{"compound": "RuCdP2", "space_group": "R3m", "method": "PET-OMat-S (machine-learned potential)", "unit cell volume (hexagonal axes, 12 atoms) [Å³]": 254.0, "volume per atom [Å³]": 21.17}
{"compound": "Ga2Ag3Sr", "space_group": "C2/m", "method": "PBEsol", "unit cell volume (24 atoms) [Å³]": 496.9, "volume per atom [Å³]": 20.70}